Compound & Symmetry & Theory & Calculated band gap of the insulating spin channel [eV] \\
\hline
tetragonal NaCdZn$_{2}$F$_{8}$ & I$\bar{4}$ & DFT (r2SCAN) & 5.46 \\